DFT results

Q: What does r2SCAN give for intermetallic MgHfIrPt (I-4m2, #119)?
A: The states at Fermi level with spin-orbit coupling is 0.24 per eV per atom and the cohesive energy with spin-orbit coupling is 5.77 eV/atom.

Q: What does LDA give for caesium cyanide (Pmmn, #59)?
A: The mean electron effective mass is 0.69 m_e.

Task: estimate the PBEsol result for MgRuO4F (C2/m, #12).
Answer: formation energy -1.53 eV/atom

Q: What does HSE06 give for Sr6Co5O15 (strontium cobalt oxide) (C2, #5)?
A: The sizes of the largest moments within atomic spheres (Co) is 1.00 μB.

Task: estimate the r2SCAN+rVV10 result for Sr3AlP3 (strontium aluminum phosphide) (Pnma, #62).
Answer: elastic constant (C44) 36.9 GPa, elastic constant (C55) 32.3 GPa and elastic constant (C66) 28.1 GPa

Task: estimate the r2SCAN result for intermetallic TiVCu4Al2 (P4/mmm, #123).
Answer: states at the Fermi level 0.45 per eV per atom

Task: estimate the r2SCAN result for the intermetallic TiAg2Al5 (1 1 2) surface (P4/mmm, #123).
Answer: adsorption energy of F by r2SCAN -1.51 eV

Task: estimate the r2SCAN + spin-orbit coupling result for Li2TlF5 (lithium thallium fluoride) (Cmcm, #63).
Answer: valence spin splitting 0.00 meV, valence spin splitting coefficient α 0.00 eV Å, conduction spin splitting 0.00 meV and conduction spin splitting coefficient α 0.00 eV Å